NaRb2As (No. 63), element: Na by PBEsol, harmonic, at constant volume -> harmonic heat capacity at 298 K by PBEsol 98.0 J/(mol K)
defect chalcopyrite zinc aluminum telluride (ZnAl2Te4) by PBEsol -> mean linear thermal expansion coefficient at 300 K 8.155 10⁻⁶/K, mean Grüneisen parameter at 300 K 0.647, heat capacity at constant pressure at 300 K 164.71 J/(mol K), entropy at 298.15 K 272.37 J/(mol K)